DFT results

| Crystal | Symmetry | Method | Remark | Result |
|---|---|---|---|---|
| Rb3Ti8O8N4 | P-3m1, trigonal | r²SCAN | - | total magnetic moment 0.00 μB/formula unit |
| In2MnTeO8 | Cmmm, orthorhombic | GGA-PBEsol | other calculations of this phase find no net moment | total spin moment per formula unit 3.0 μB |